First-principles data

- HgZnTe2 in I-42d: HSE06 with spin–orbit coupling undoped Seebeck coefficient with scattering by density of states (600 K) -653 μV/K, undoped Seebeck coefficient with scattering by density of states (900 K) -431 μV/K
- beta-SnS in Cmcm: r2SCAN with spin–orbit coupling (remark: The undoped crystal's own electrons and holes change the coefficient by 10 μV/K or more up to 10¹⁸ per cm³ at 600 K and up to 10¹⁹ at 900 K, and the second set's often at heavier doping and lower temperature too. Those values hang on the gap, and on giving electrons and holes the same relaxation time. r2SCAN usually makes a gap too narrow. HSE06 gives these bands a gap of 0.55 eV) undoped Seebeck coefficient with scattering by density of states (300 K) 278 μV/K, undoped Seebeck coefficient with scattering by density of states (600 K) 96 μV/K, undoped Seebeck coefficient with scattering by density of states (900 K) 20 μV/K
- CdZnGe2As4 in I-4: HSE06 with spin–orbit coupling undoped Seebeck coefficient with scattering by density of states (600 K) -563 μV/K, undoped Seebeck coefficient with scattering by density of states (900 K) -363 μV/K
- Ba8As5F in No. 82: HSE06 with spin–orbit coupling undoped Seebeck coefficient with scattering by density of states (900 K) -650 μV/K
- zirconium silicon selenide in No. 129: HSE06 with spin–orbit coupling undoped Seebeck coefficient with scattering by density of states (900 K) 21 μV/K
- Ag2InAlO4 in No. 164: r2SCAN with spin–orbit coupling (remark: The undoped crystal's own electrons and holes change the coefficient by 10 μV/K or more up to 10¹⁸ per cm³ at 900 K, and the second set's often at heavier doping and lower temperature too. Those values hang on the gap, and on giving electrons and holes the same relaxation time. r2SCAN usually makes a gap too narrow. HSE06 gives these bands a gap of 2.03 eV) undoped Seebeck coefficient with scattering by density of states (900 K) -587 μV/K
- MgCdGe2As4 in No. 82: HSE06 with spin–orbit coupling undoped Seebeck coefficient with scattering by density of states (600 K) -920 μV/K, undoped Seebeck coefficient with scattering by density of states (900 K) -612 μV/K
- Ag2HgSiTeSe3 in Cm: HSE06 with spin–orbit coupling undoped Seebeck coefficient with scattering by density of states (600 K) -653 μV/K, undoped Seebeck coefficient with scattering by density of states (900 K) -423 μV/K
- PtGeS in No. 29: r2SCAN with spin–orbit coupling (remark: The undoped crystal's own electrons and holes change the coefficient by 10 μV/K or more up to 10¹⁸ per cm³ at 900 K, and the second set's often at heavier doping and lower temperature too. Those values hang on the gap, and on giving electrons and holes the same relaxation time. r2SCAN usually makes a gap too narrow. HSE06 gives these bands a gap of 1.39 eV) undoped Seebeck coefficient with scattering by density of states (600 K) -748 μV/K, undoped Seebeck coefficient with scattering by density of states (900 K) -496 μV/K
- Zr2TiNi2Pd2As4 in No. 6: r2SCAN with spin–orbit coupling (remark: The undoped crystal's own electrons and holes change the coefficient by 10 μV/K or more up to 10²⁰ per cm³ at 300 K, up to 10²¹ at 600 K and up to 10²¹ at 900 K, and the second set's often at heavier doping and lower temperature too. Those values, of which some even have their sign reversed, hang on the overlap, and on giving electrons and holes the same relaxation time. r2SCAN can close a real gap. HSE06 gives these bands no gap) undoped Seebeck coefficient with scattering by density of states (300 K) 3 μV/K, undoped Seebeck coefficient with scattering by density of states (600 K) 20 μV/K, undoped Seebeck coefficient with scattering by density of states (900 K) 28 μV/K
- hexagonal diamond silicon: HSE06 with spin–orbit coupling undoped Seebeck coefficient with scattering by density of states (600 K) 193 μV/K, undoped Seebeck coefficient with scattering by density of states (900 K) 148 μV/K
- bismuth oxyselenide in No. 139: HSE06 with spin–orbit coupling undoped Seebeck coefficient with scattering by density of states (600 K) -658 μV/K, undoped Seebeck coefficient with scattering by density of states (900 K) -427 μV/K
- BiInSe3 in No. 36: HSE06 with spin–orbit coupling undoped Seebeck coefficient with scattering by density of states (600 K) -858 μV/K, undoped Seebeck coefficient with scattering by density of states (900 K) -580 μV/K
- Ag2SnTe2S in No. 36: r2SCAN with spin–orbit coupling (remark: The undoped crystal's own electrons and holes change the coefficient by 10 μV/K or more up to 10¹⁹ per cm³ at 300 K, up to 10²⁰ at 600 K and up to 10²⁰ at 900 K, and the second set's often at heavier doping and lower temperature too. Those values, of which some even have their sign reversed, hang on the gap, and on giving electrons and holes the same relaxation time. r2SCAN usually makes a gap too narrow. HSE06 gives these bands a gap of 0.52 eV) undoped Seebeck coefficient with scattering by density of states (300 K) -214 μV/K, undoped Seebeck coefficient with scattering by density of states (600 K) -106 μV/K, undoped Seebeck coefficient with scattering by density of states (900 K) -81 μV/K
- AgCd2GaO4 in No. 121: HSE06 with spin–orbit coupling undoped Seebeck coefficient with scattering by density of states (600 K) -819 μV/K, undoped Seebeck coefficient with scattering by density of states (900 K) -525 μV/K
- PrRhGe3 in No. 107: HSE06 undoped Seebeck coefficient with scattering by density of states (300 K) 3 μV/K, undoped Seebeck coefficient with scattering by density of states (600 K) 1 μV/K, undoped Seebeck coefficient with scattering by density of states (900 K) 1 μV/K